Compound & Space group & Theory & Result \\
\hline
Bi$_{4}$Nb$_{10}$TcTeO$_{36}$ & P$\bar{1}$ & r2SCAN & cell volume V (52 atoms) 665.1 Å³; volume per atom 12.79 Å³ \\
CaZrNi$_{2}$Sb$_{2}$ & R3m & PBEsol & cell volume V (hexagonal axes, 18 atoms) 355.3 Å³ \\
LaAu2Ag2 & I4/mmm & r2SCAN & cell volume V 221.4 Å³; number of formula units Z 2; volume per atom 22.14 Å³ \\
ZnNiSb & F$\bar{4}$3m & LDA & cell volume V (12 atoms) 196.2 Å³; volume per atom 16.35 Å³ \\